We ran r2SCAN meta-GGA on Ca3Ag2Ga7 (space group R-3m) and found that its ε$_{1}$ at 633 nm is -10 and its imaginary part of the dielectric function at 633 nm is 19.
We ran SCAN+rVV10 on HfIrRhSn (space group I$\bar{4}$m2, tetragonal) and found that its calculated band gap is 0.00 eV.
We ran r2SCAN meta-GGA on Y6RhSn2 (space group P-62m) and found that its 4d-projected electron count per Y site in the occupied bands is 2.0, its yttrium 4d band centre (filled states only, Fermi level at zero) is -1.51 eV, its 4d-projected electron count per Rh site in the occupied bands is 8.4, its rhodium 4d band centre (filled states only, Fermi level at zero) is -2.44 eV, its 5s-projected electron count per Sn site in the occupied bands is 1.4 and its tin 5s band centre (filled states only, Fermi level at zero) is -7.37 eV.
We ran r2SCAN meta-GGA on Sr$_{2}$NpPuN$_{4}$ (space group P2/m, monoclinic) and found that its E$_{f}$ is -1.35 eV atom⁻¹.
When Ho$_{2}$Zn(SO$_{4}$)$_{2}$(TeO$_{3}$)$_{2}$ (space group P$\bar{1}$, triclinic) (at T = 300 K) is calculated with r2SCAN meta-GGA, the frequency at 50% cumulative lattice thermal conductivity for 100 nm grains is 47 1/cm and the frequency at 90% cumulative lattice thermal conductivity for 100 nm grains is 235 1/cm.
We ran r²SCAN+U shifted to the HSE06 gap on Ba$_{3}$MnFe$_{2}$O$_{8}$ (space group P$\bar{3}$m1, trigonal) and found that its refractive index at 589 nm (E ⊥ c) is 2.65 and its c-axis refractive index at 589 nm is 2.79.
We ran DFT-LDA on a RuCu$_{2}$Al$_{6}$(10$\bar{1}$1) slab (space group P$\bar{3}$m1, trigonal) (9.9 Å slab) and found that its electron work function is 4.27 eV.
We ran r²SCAN+rVV10 on MgI$_{2}$ (space group P$\bar{3}$m1, trigonal) and found that its monolayer electron affinity χ is 2.47 eV, its overall nucleus-to-nucleus thickness of the 2D sheet is 3.34 Å, its relaxation strain of the exfoliated layer is 0.0 %, its bulk interlayer spacing is 6.88 Å and its shortest interatomic distance between layers is 4.28 Å.
We ran r2SCAN meta-GGA on RbCr$_{3}$S$_{5}$ (space group C2/m, monoclinic) and found that its ρ is 3.78 g/cc, its E$_{compound}$ − E$_{competing}$ phases is -14 meV atom⁻¹ and its atomization energy per atom is 4.07 eV atom⁻¹.
We ran HSE06 with spin–orbit coupling on holes in the valence band of C$_{6}$H$_{6}$AgClN$_{4}$O$_{4}$ (space group P$\bar{1}$, triclinic) and found that its thermoelectric power (TEP) at 600 K with doping of 1e+18 per cubic centimetre is 760 uV/K, its thermoelectric power (TEP) at 600 K with doping of 1e+19 per cubic centimetre is 561 uV/K, its thermoelectric power (TEP) at 600 K with doping of 1e+20 per cubic centimetre is 363 uV/K and its thermoelectric power (TEP) at 600 K with doping of 1e+21 per cubic centimetre is 163 uV/K.
We ran r2SCAN meta-GGA on La$_{2}$InGe$_{2}$ (space group P4/mbm, tetragonal) and found that its superconducting energy gap is 0.15 meV, its relative spread of the superconducting gap is 59 %, its λ$_{L}$ is 77 nm, its coherence length ξ is 410 nm, its Sommerfeld constant γ including the electron-phonon factor (1 + λ) is 8.4 mJ/(K² mol of formula units) and its density of states at the Fermi level for both spins is 0.47 per eV per atom.
We ran r2SCAN meta-GGA on Y$_{2}$MnSn$_{2}$ (space group C2/m, monoclinic) and found that its principal component of the electric field gradient at the manganese site is 2.14 ×10²¹ V/m², its quadrupole asymmetry parameter for manganese is 0.73, its unsigned quadrupole coupling constant (QCC) of Mn is 17.1 MHz and its highest pure quadrupole resonance frequency of manganese is 4.74 MHz.
When a sheet of Ag2HfCl6 (space group P-31m) (2 layers) is calculated with HISS+SOC, the calculated band gap is 4.84 eV.
When mobile electrons in SnF$_{4}$ (space group I4/mmm, tetragonal) is calculated with HSE06 with spin–orbit coupling, the thermoelectric power (TEP) at 900 K with doping of 1e+18 per cubic centimetre is -563 uV/K, the thermoelectric power (TEP) at 900 K with doping of 1e+19 per cubic centimetre is -366 uV/K and the thermoelectric power (TEP) at 900 K with doping of 1e+20 per cubic centimetre is -180 uV/K.
We ran HSE06 hybrid DFT on Mn$_{6}$SSe$_{2}$Te$_{3}$ (space group Pm, monoclinic) (with the lattice vectors of Mg$_{6}$SSe$_{2}$Te$_{3}$) and found that its calculated band gap is 1.48 eV.
We ran r2SCAN meta-GGA on TiTaFe$_{2}$ (space group Fm$\bar{3}$m, cubic) and found that its elastic stiffness C11 is 310 GPa, its elastic stiffness C12 is 99.7 GPa and its elastic stiffness C44 is 83.4 GPa.
When CoW$_{3}$N$_{6}$ (space group Cm, monoclinic) is calculated with r2SCAN meta-GGA, the magnetization M is 0.00 μB per atom.
When C$_{14}$H$_{16}$CuN$_{6}$S$_{2}$ (space group Cmc2$_{1}$, orthorhombic) is calculated with HSE06 hybrid DFT, the calculated minimum direct band gap is 3.16 eV.
When CsBa$_{2}$LaNi$_{8}$P$_{8}$ (space group P4/nmm, tetragonal) is calculated with r2SCAN meta-GGA, the rms electron velocity at the Fermi level is 4.67 10⁵ m/s, the a-axis plasma energy ħω_p is 5.08 eV, the Drude plasma frequency for E ∥ b is 5.08 eV, the c-axis plasma frequency is 0.37 eV and the ratio of the second-smallest to the smallest plasma frequency is 13.7.
We ran r²SCAN+rVV10 with HSE06 band edges on the HfO$_{2}$ (11$\bar{1}$) (P2$_{1}$/c)/InGaSb$_{2}$ (100) (P$\bar{4}$m2) [zincblende (110)] heterojunction and found that its valence band offset of HfO$_{2}$ with respect to InGaSb$_{2}$ is -3.32 eV and its conduction band offset of HfO$_{2}$ with respect to InGaSb$_{2}$ is 2.24 eV.
We ran r2SCAN meta-GGA on a dilute Al solute in NiPd2Te2 (space group Ibam) (remark: it replaces Te) and found that its ΔH$_{sol}$ at saturation is 0.96 eV and its ΔV is -8.0 Å³ per solute atom.
When glassy Zr$_{12.4}$Al$_{11.4}$Ta$_{9.7}$O$_{66.4}$ is calculated with r²SCAN+rVV10 (remark: a learned potential made the glass), the harmonic phonon specific heat at 100 K is 0.155 kJ/(kg K), the harmonic phonon specific heat at 150 K is 0.245 kJ/(kg K), the harmonic phonon specific heat at 200 K is 0.318 kJ/(kg K), the harmonic phonon specific heat at 250 K is 0.374 kJ/(kg K), the harmonic phonon specific heat at 300 K is 0.417 kJ/(kg K) and the harmonic phonon specific heat at 400 K is 0.474 kJ/(kg K).
We ran r²SCAN+rVV10 on amorphous Zr36Hf26Nb23Sr15 oxide (remark: a learned potential made the glass) and found that its harmonic phonon specific heat at 500 K is 0.456 kJ/(kg K) and its harmonic phonon specific heat at 600 K is 0.471 kJ/(kg K).
We ran DD-RSH-CAM on a Zr$_\text{Sc}$ center in Cu$_{2}$ScGaO$_{4}$ (space group P$\bar{3}$m1, trigonal) and found that its (+1/0) thermodynamic transition level above the valence band edge is 3.21 eV and its (+1/0) thermodynamic transition level below the conduction band edge is 0.06 eV.
When V6ZnSb (space group Pm-3) is calculated with optB86b-vdW, the DOS within ~0.2 eV of E$_{F}$ is 1.744 states/eV per atom.
We ran r2SCAN meta-GGA on the C$_\text{O}$–Cu$_\text{i}$ complex in monoclinic HfO$_{2}$ (space group P2$_{1}$/c, monoclinic) (remark: C_O–Cu_i(+5) may not be converged; a level of C_O–Cu_i may be missing) and found that its association energy for C$_\text{O}^{+4}$ + Cu$_\text{i}^{+1}$ → (C$_\text{O}$-Cu$_\text{i}$)$^{+5}$ (isolated defects minus complex) is 0.09 eV.
We ran r2SCAN meta-GGA on ZnIrF$_{6}$ (space group R$\bar{3}$, rhombohedral) and found that its modulus of elasticity in shear is 24.1 GPa, its E is 60.0 GPa, its Poisson's coefficient ν is 0.24, its ρ is 6.21 g/cc, its K is 35.7 GPa and its universal anisotropy index A^U is 2.7.
When CaLa$_{3}$Pt$_{8}$ (space group R3m, rhombohedral) is calculated with r2SCAN meta-GGA, the modulus of elasticity in shear is 61.9 GPa, the E is 164 GPa, the Poisson's coefficient ν is 0.32, the ρ is 14.2 g/cc, the K is 154 GPa and the universal anisotropy index A^U is 0.21.
When Sr3Si2As4 (space group C2/c) is calculated with HSE06 with spin–orbit coupling, the 900 K conductivity-to-relaxation-time ratio (undoped) is 0.00092 ×10¹⁸ per Ω m s.
When CaLaCrVO$_{6}$ (space group Pc, monoclinic) is calculated with r²SCAN+U, the principal component of the electric field gradient at the vanadium site is 7.30 ×10²¹ V/m², the quadrupole asymmetry parameter for vanadium is 0.18, the unsigned quadrupole coupling constant (QCC) of V is 9.17 MHz and the highest pure quadrupole resonance frequency of vanadium is 1.96 MHz.
We ran DFT (PBEsol) on ordered Sn$_{0.5}$Ge$_{0.5}$S$_{2}$ (space group P$\bar{4}$2c, tetragonal) and found that its Hill shear modulus is 10.70 GPa, its Hill-averaged Young's modulus is 28.06 GPa, its C11 is 39.92 GPa, its C12 is 7.34 GPa and its C13 is 26.46 GPa.
We ran r2SCAN meta-GGA on MgRh$_{3}$Zn$_{4}$ (space group P4/mmm, tetragonal) and found that its Rh 4d partial density of states at the Fermi level per eV per Rh atom is 0.32 and its Zn 3d partial density of states at the Fermi level per eV per Zn atom is 0.011.